With r2SCAN+U+rVV10, we obtain for Rb2MnBr5 (P4/mmm) a volume of the unit cell of 274.9 Å³, a number of formula units Z of 1 and a volume per atom of 34.36 Å³.
With PBEsol, we obtain for Li4Br3Cl (Pm-3m, no. 221) a volume of the unit cell of 151.6 Å³ and a number of atoms in the cell of 8.
With Stillinger-Weber (force field), we obtain for Cd4S3Se (Cm, no. 8) a volume of the unit cell of 408.4 Å³ and a number of atoms in the cell of 16.
With PBEsol, we obtain for TiCo2CuAlGa (Amm2, no. 38) a volume of the unit cell of 146.9 Å³ and a number of atoms in the cell of 12.
With HSE06+D3, we obtain for GeSb2Se5 (P21/m, no. 11) a volume of the unit cell (Z = 2) of 422.9 Å³ and a volume per atom of 26.43 Å³.
With r2SCAN0, we obtain for KAlSi3O8 (Cm, no. 8) a volume of the unit cell (26 atoms) of 233.5 Å³.
With r2SCAN, we obtain for Ta3Co10Ni2Ge (Fmmm, no. 69) a volume of the unit cell of 746.2 Å³ and a number of formula units Z of 4.
Calculations on Mn(SO4)F (C2/c) with r2SCAN+U yield a volume of the unit cell (Z = 4) of 330.7 Å³.